First-principles data

At the r²SCAN level, LaBiO3 (R3c) shows a static permittivity of 23.4.